DFT (r2SCAN) predicts that Cu6Zn2Sn [C2/m, No. 12] has a DOS at the Fermi level (SOC included) of 0.25 per eV per atom. DFT (r2SCAN) gives SrNi3Zn2 [P6/mmm, No. 191] a partial DOS of Sr 4d states at E_F per eV and Sr atom of 0.33, a partial DOS of Ni 3d states at E_F per eV and Ni atom of 0.54 and a partial DOS of Zn 3d states at E_F per eV and Zn atom of 0.011. r2SCAN+SOC predicts that TiSi2 [Cmcm] (on the lattice of ZrSi2) has a density of electronic states g(E) within roughly 0.2 eV on either side of the Fermi level of 0.317 states/eV per atom. DFT (r2SCAN) predicts that Ru3P2 [P-3m1, No. 164] has a lowest zone-centre optic mode frequency (negative when imaginary) of 141.4 cm-1.